HSE gives Cu2CdSiS2Se2 (space group Fmm2, No. 42) a lowest Γ-point phonon frequency excluding acoustic modes (imaginary reported as negative) of 54.63 cm-1. r²SCAN+rVV10 predicts that In3Ga4AlSe12S8 (space group P2, No. 3) has a net magnetic moment μ of 0.00 μ_B/atom. r²SCAN predicts that YPd2Ga5 (space group Immm, No. 71) has a B0 of 106 GPa. r²SCAN+U shifted to the HSE06 gap predicts that CoMn4O8 (space group R-3m) has a refractive index n (λ → ∞) of 2.33, a high-frequency dielectric constant of 5.43, a n at 589 nm of 2.54, a birefringence Δn at long wavelengths of 0.291, a birefringence at 589 nm of 0.359 and a photon energy at which the direct absorption coefficient reaches 1 μm⁻¹ of 2.43 eV. r²SCAN + SOC gives hole-type charge carriers in double perovskite Ba2MgTeO6 a Seebeck coefficient α for a doping density of 1e+18/cm³ at 600 K of 813 μV/K, a Seebeck coefficient α for a doping density of 1e+19/cm³ at 600 K of 615 μV/K, a Seebeck coefficient α for a doping density of 1e+20/cm³ at 600 K of 417 μV/K and a Seebeck coefficient α for a doping density of 1e+21/cm³ at 600 K of 220 μV/K. r²SCAN gives Ti4CrRu3 (space group P4/mmm, No. 123) an E_form of -0.62 eV/atom. r²SCAN gives KFe12Ge6 (space group P-62m) a maximum on-site magnetic moment of 2.69 μB, a volume magnetization μ0M of 1.22 T, an unsigned degree of spin polarisation at EF of 32 % and a FM stabilisation energy against the most favourable competing order of 15.6 meV per magnetic atom. r²SCAN+rVV10 gives CuTcCl6 (space group C2/m, No. 12) an effective hole mass mh parallel to [101] of 0.93 m₀ and an effective hole mass mh parallel to [10−1] of 1.1 m₀.